First-principles data

We ran HSE06 + spin-orbit coupling on free carriers (electrons) in monoclinic MgSeO₃·2H₂O (space group P2₁/c, #14) and found that its S at carrier concentration 1e+18 cm⁻³ and T = 900 K is -737 μV K⁻¹, its S at carrier concentration 1e+19 cm⁻³ and T = 900 K is -538 μV K⁻¹, its S at carrier concentration 1e+20 cm⁻³ and T = 900 K is -341 μV K⁻¹ and its S at carrier concentration 1e+21 cm⁻³ and T = 900 K is -150 μV K⁻¹. When holes in the valence band of tetragonal GaZn₂CuS₄ (space group I4̄2m, #121) is calculated with HSE06 + spin-orbit coupling, the S at carrier concentration 1e+18 cm⁻³ and T = 900 K is 756 μV K⁻¹, the S at carrier concentration 1e+19 cm⁻³ and T = 900 K is 558 μV K⁻¹, the S at carrier concentration 1e+20 cm⁻³ and T = 900 K is 362 μV K⁻¹ and the S at carrier concentration 1e+21 cm⁻³ and T = 900 K is 178 μV K⁻¹. When free carriers (electrons) in PuBr3-type neodymium bromide is calculated with HSE06, the S at carrier concentration 1e+18 cm⁻³ and T = 900 K is -641 μV K⁻¹, the S at carrier concentration 1e+19 cm⁻³ and T = 900 K is -443 μV K⁻¹, the S at carrier concentration 1e+20 cm⁻³ and T = 900 K is -250 μV K⁻¹ and the S at carrier concentration 1e+21 cm⁻³ and T = 900 K is -94 μV K⁻¹. We ran HSE06 + spin-orbit coupling on electrons in Al7S10 (space group R32) and found that its S at carrier concentration 1e+18 cm⁻³ and T = 900 K is -679 μV K⁻¹, its S at carrier concentration 1e+19 cm⁻³ and T = 900 K is -480 μV K⁻¹, its S at carrier concentration 1e+20 cm⁻³ and T = 900 K is -282 μV K⁻¹ and its S at carrier concentration 1e+21 cm⁻³ and T = 900 K is -89 μV K⁻¹. We ran HSE06 + spin-orbit coupling on holes in Sr2Ta2O7 (space group Cmcm) and found that its S at carrier concentration 1e+18 cm⁻³ and T = 900 K is 811 μV K⁻¹, its S at carrier concentration 1e+19 cm⁻³ and T = 900 K is 613 μV K⁻¹, its S at carrier concentration 1e+20 cm⁻³ and T = 900 K is 415 μV K⁻¹ and its S at carrier concentration 1e+21 cm⁻³ and T = 900 K is 223 μV K⁻¹. When holes in BaH2TeO2F4 (space group Pmn21) is calculated with r2SCAN + spin-orbit coupling (remark: The holes are so heavy that they may hop rather than move in bands, which the calculation assumes), the S at carrier concentration 1e+18 cm⁻³ and T = 900 K is 865 μV K⁻¹, the S at carrier concentration 1e+19 cm⁻³ and T = 900 K is 666 μV K⁻¹, the S at carrier concentration 1e+20 cm⁻³ and T = 900 K is 468 μV K⁻¹ and the S at carrier concentration 1e+21 cm⁻³ and T = 900 K is 266 μV K⁻¹. We ran r2SCAN + spin-orbit coupling on holes in Ca(BF4)2 (space group C2/m) (remark: The holes are so heavy that they may hop rather than move in bands, which the calculation assumes) and found that its S at carrier concentration 1e+18 cm⁻³ and T = 900 K is 912 μV K⁻¹, its S at carrier concentration 1e+19 cm⁻³ and T = 900 K is 714 μV K⁻¹, its S at carrier concentration 1e+20 cm⁻³ and T = 900 K is 516 μV K⁻¹ and its S at carrier concentration 1e+21 cm⁻³ and T = 900 K is 317 μV K⁻¹. When holes in the valence band of monoclinic Sn₃SrSe₄ (space group Pm, #6) is calculated with r2SCAN + spin-orbit coupling (remark: The undoped crystal's own electrons and holes change the coefficient by 10 μV/K or more up to 10¹⁸ per cm³ at 900 K, and the second set's often at heavier doping and lower temperature too. Those values hang on the gap, and on giving electrons and holes the same relaxation time. r2SCAN usually makes a gap too narrow. HSE06 gives these bands a gap of 0.83 eV), the S at carrier concentration 1e+18 cm⁻³ and T = 900 K is 253 μV K⁻¹, the S at carrier concentration 1e+19 cm⁻³ and T = 900 K is 333 μV K⁻¹, the S at carrier concentration 1e+20 cm⁻³ and T = 900 K is 167 μV K⁻¹ and the S at carrier concentration 1e+21 cm⁻³ and T = 900 K is 92 μV K⁻¹.